First-principles data

At the DFT-HSE06 level, Ba4SbPO in I4mm shows a calculated least direct gap of 1.21 eV, a calculated band gap with spin-orbit coupling of 1.07 eV and a calculated least direct gap with spin-orbit coupling of 1.07 eV. At the DFT-r2SCAN level, tetragonal Zn₂CuPd₃ in P4/mmm shows an electrons per atom (filled shells, Pd 4d) of 9.6, a band centre from the Fermi level (filled shells, Pd 4d) of -3.23 eV, an electrons per atom (filled shells, Cu 3d) of 9.8, a band centre from the Fermi level (filled shells, Cu 3d) of -2.25 eV, an electrons per atom (filled shells, Zn 3d) of 10 and a band centre from the Fermi level (filled shells, Zn 3d) of -7.48 eV. According to DFT-r2SCAN, tetragonal Cu₂NbHfSi₄ in P4mm has a plasma frequency of 3.06 eV, a rms Fermi velocity of 5.49 ×10⁵ m/s, a resistivity times mean free path of 30.2 ×10⁻¹⁶ Ω m², a lowest plasma frequency of 1.55 eV, a highest plasma frequency of 3.59 eV and a resistivity times mean free path along best axis of 22.4 ×10⁻¹⁶ Ω m². According to DFT-r2SCAN, tetragonal PdLa₂RaO₅ in P4/mbm has a hole mass (in the ab plane) of 7.2 m_e and a hole mass (along c) of 1.7 m_e. According to r²SCAN+U+rVV10, KCoMoCl6 in C2 has an electron density of states mass of 21 m_e, an effective density of conduction states at 300 K of 2.5e+21 per cm³, a distance to the next conduction band of its spin of 0.66 eV, a distance to the conduction bottom of the other spin of 1.16 eV, a hole mass of 3.5 m_e and a hole density of states mass of 2.1 m_e. At the r²SCAN and HSE06 level, Al3Sn(BO3)4 in R32 shows a strongest infrared line of 1260 cm-1, a strongest infrared line's intensity of 4952 km/mol, a total infrared intensity of 19509 km/mol and a highest polar longitudinal frequency of 1422 cm-1. According to r²SCAN shifted to the HSE06 gap, cubic Rh₂CdS₄ in Fd3̄m has a refractive index at long wavelengths of 3.12, an electronic permittivity of 9.75, a refractive index at 589 nm of 3.68, an onset of direct absorption at 1 per μm of 2.29 eV, a calculated onset above band gap of 0.35 eV and an onset of direct absorption at 10 per μm of 2.47 eV. At the r²SCAN shifted to the HSE06 gap level, orthorhombic PdCaF₅ in Immm shows a refractive index at 589 nm (along a) of 3.52, a refractive index at 589 nm (along b) of 1.78 and a refractive index at 589 nm (along c) of 1.63. At the DFT-r2SCAN level, a self-trapped hole in SrAgP in P63/mmc (remark: no self-trapped carrier was found) shows a trapping energy of 0.00 eV. According to DFT-HSE06, rhombohedral Ru₂GeO in R3m has a lowest optical phonon at the zone centre (negative if imaginary) of 44.41 cm⁻¹. At the MEAM (force field) level, cubic NiTi₇ in Im3̄m (remark: without LO-TO splitting) shows a top optical phonon of 243 cm⁻¹. At the DFT-r2SCAN level, CsBO2 in R-3c shows a bulk modulus of 27 GPa. According to r²SCAN+rVV10, orthorhombic InBa₂P₂ in Cmc2₁ has a volume of 31.9 Å³ per atom. According to r²SCAN+rVV10, triclinic C₆H₁₆FeN₂O₆P₂ in P1̄ has a mean Bader basin volume (N) of 14.3 Å³, a mean Bader basin volume (H) of 5.1 Å³, a mean Bader basin volume (Fe) of 13.9 Å³, a mean Bader basin volume (C) of 9.8 Å³, a mean Bader basin volume (P) of 11.6 Å³ and a mean Bader basin volume (O) of 15.6 Å³. At the r²SCAN+rVV10 shifted to the HSE06 gap level, K2Pb2US6 in C2/m shows a refractive index at long wavelengths of 2.45, an electronic permittivity of 6.02, a refractive index at 589 nm of 2.72, a birefringence at long wavelengths of 0.349, a birefringence at 589 nm of 0.555 and an onset of direct absorption at 1 per μm of 2.55 eV. At the DFT-r2SCAN level, tetragonal AuCrY₂C in P4/mmm shows a permittivity at 633 nm (ε1) of 1.2 and a permittivity at 633 nm (ε2) of 15. According to DFT-r2SCAN, SrAu2In in P63/mmc has a states at Fermi level with spin-orbit coupling of 0.41 per eV per atom. At the DFT-r2SCAN level, LaPd6Ge4 in P-6m2 shows an interband ε2 (0.5 eV) of 74, an interband ε2 (0.75 eV) of 53, an interband ε2 (1 eV) of 34, an interband ε2 (1.25 eV) of 25, an interband ε2 (1.5 eV) of 23 and an interband ε2 (2 eV) of 17. According to r²SCAN+rVV10, monoclinic C₅H₁₀Ag₂N₄S₂ in P2/c has a mean Bader charge (Ag) of 0.56 e, a mean Bader charge (C) of 0.35 e, a mean Bader charge (N) of -1.24 e, a mean Bader charge (H) of 0.18 e and a mean Bader charge (S) of 0.17 e. According to r²SCAN+SOC, cubic InCuAgSc in F4̄3m (under biaxial strain of -1% in the (001) plane) has a volume of 17.6 Å³ per atom. According to r²SCAN shifted to the HSE06 gap, Sr3Ga2S6 in C2/c has a refractive index at long wavelengths of 2.17, an electronic permittivity of 4.73, a refractive index at 589 nm of 2.25, a birefringence at long wavelengths of 0.065, a birefringence at 589 nm of 0.073 and a Abbe number of 21. At the r²SCAN+rVV10 level, the 121Sb Mössbauer spectrum of Sr4SbAsO in I4mm shows an isomer shift against InSb (Sb) of 1.67 mm/s, a quadrupole coupling (Sb) of 1.49 mm/s, a field gradient Vzz (Sb) of -3.40 ×10²¹ V/m² and a field gradient's asymmetry (Sb) of 0.00. According to DFT-r2SCAN, ε-VO₅P in Cc (T = 600 K) has a median speed (heat carriers along the best direction) of 3.1 km/s and a median lifetime (heat carriers along the best direction) of 2.7 ps. According to DFT-r2SCAN, Mg2Rh3Ga in Cmmm has an elastic constant (C44) of 93.7 GPa, an elastic constant (C55) of 86.2 GPa and an elastic constant (C66) of 70.1 GPa. According to r²SCAN+rVV10, monoclinic NiSr₂Sb₂ in C2/m has a states at the Fermi level per eV per atom of its element (Sr 4d) of 0.22, a states at the Fermi level per eV per atom of its element (Ni 3d) of 1.00, a states at the Fermi level per eV per atom of its element (Sb 5s) of 0.012 and a states at the Fermi level per eV per atom of its element (Sb 5p) of 0.44. According to DFT-r2SCAN, SrFe2OS2 in Pmmn has a mean Bader charge (Sr) of 1.58 e, a mean Bader charge (Fe) of 1.07 e, a mean Bader charge (O) of -1.32 e and a mean Bader charge (S) of -1.20 e. At the DFT-PBEsol level, tetragonal Fe₃B in I4̄ (remark: relaxed again into space group I-42m) shows a mean spin polarisation of a current that phonons alone scatter of 27 %, a largest spin polarisation along any direction of a current that phonons alone scatter of 40 %, a size of the mean spin polarisation of a current that phonons alone scatter of 27 % and a phonon-limited resistivity at 300 K along the best direction of 57.93 μΩ cm. According to r²SCAN+rVV10 with HSE06 band edges, substitutional dysprosium on the indium site in monoclinic InAlTe₃ in Cc, #9 has a zero phonon line (hole capture at charge -2) of 1.12 eV, a relaxation energy (hole capture at charge -2) of 0.65 eV, a mean phonon energy (hole capture at charge -2) of 7 meV, a lower bound on the Huang Rhys factor (hole capture at charge -2) of 87.5, a classical barrier to nonradiative capture (hole capture at charge -2) of 0.09 eV and an emission peak if radiative (hole capture at charge -2) of 0.47 eV. According to DFT-HSE06, the Hᵢ defect in double perovskite TiZnLa₂O₆ has a transition level above valence band (+1/0) of 3.80 eV, a transition level below conduction band (+1/0) of 0.89 eV, a transition level above valence band (0/-1) of 3.88 eV and a transition level below conduction band (0/-1) of 0.81 eV. At the DFT-r2SCAN level, La2GeSi in C2/m shows a bulk over shear modulus of 1.63, a longitudinal sound speed of 4.47 km/s, a transverse sound speed of 2.60 km/s, a mean sound speed of 2.88 km/s, a Debye temperature of 288 K and a minimum lattice thermal conductivity of 0.61 W/(m K). According to DFT-HSE06, YTa7O19 in Pm has an energy of formation of -3.03 eV per atom. According to HSE06+SOC, free holes in cubic IrBaNaH₆ in F4̄3m (remark: The holes are so heavy that they may hop rather than move in bands, which the calculation assumes) has a highest power factor over relaxation time (300 K) of 3.6 ×10¹⁰ W/(m K² s), a highest power factor over relaxation time (600 K) of 2.1 ×10¹⁰ W/(m K² s) and a highest power factor over relaxation time (900 K) of 1.5 ×10¹⁰ W/(m K² s).